Simulation summary

crystal & space group & method & result \\
\hline
Hf2CSb2 & P-3m1 & r2SCAN & unit-cell volume (5 atoms) 107.0 Å³ \\
V2SnPt2S10 & Cm & r²SCAN+D3(BJ) & unit-cell volume (Z = 2) 577.1 Å³ \\
CaWO4 & I41/a & PET-OMat-S (machine-learned potential) & unit-cell volume (Z = 4) 325.6 Å³ \\
WCo5Al4 & P4/mmm & r2SCAN & unit-cell volume 118.0 Å³; number of formula units Z 1; volume per atom 11.80 Å³ \\
WMoCSi & Pmm2 & PET-OMAD-S (machine-learned potential) & unit-cell volume (4 atoms) 50.81 Å³; volume per atom 12.70 Å³ \\
Mg3Zn4Te7 & R3m & r2SCAN & unit-cell volume (hexagonal axes) 1291 Å³; number of formula units Z 3 \\
Sn3PbGe4Si4 & Cm & r2SCAN & unit-cell volume (Z = 2) 621.1 Å³ \\
CdPbBi2 & P-6m2 & PBEsol & unit-cell volume 127.7 Å³; number of atoms in the cell 4 \\
YPtAl2 & Cmcm & r2SCAN & unit-cell volume (16 atoms) 304.3 Å³ \\
Y6ScInN8 & P2/m & PBEsol & unit-cell volume 219.0 Å³; number of formula units Z 1 \\
Na3BiO4 & P2/c & r2SCAN & unit-cell volume (Z = 2) 207.2 Å³; volume per atom 12.95 Å³ \\
Ni4ZnGa3Pb & P4/nmm & PBEsol & unit-cell volume 246.2 Å³; number of atoms in the cell 18; volume per atom 13.68 Å³ \\